Simulation summary

MACE-MPA-0 (machine-learned potential) gives lead metastannate (PbSnO₃) in R3̄ (remark: doubtful: it relaxed to a cell whose proportions differ from the given one's by over 8%) a unit cell volume (hexagonal axes, 30 atoms) of 581.8 Å³ and a volume per atom of 19.39 Å³.
revPBE predicts that thorium oxytelluride (ThOTe) in P4/nmm (remark: it relaxed far from the starting structure) has a unit cell volume of 202.0 Å³ and a number of formula units Z of 2.
PBEsol gives AgAuO₂ in Pmna a unit cell volume (8 atoms) of 116.3 Å³.
HSE06 predicts that BaNb2O6 in P-3c1 has a unit cell volume of 280.6 Å³ and a number of atoms in the cell of 18.
r2SCAN predicts that CuAu-ordered AgInSe2 in P-4m2 has a unit cell volume (Z = 1) of 112.1 Å³.
PBEsol gives CdTlP3O6 in R3 a unit cell volume (hexagonal axes) of 559.0 Å³ and a number of atoms in the cell of 33.
r2SCAN predicts that AlRhTa in Imma has a unit cell volume (Z = 4) of 181.4 Å³.
r2SCAN predicts that RhPd3B2 in Pm has a unit cell volume (6 atoms) of 74.94 Å³.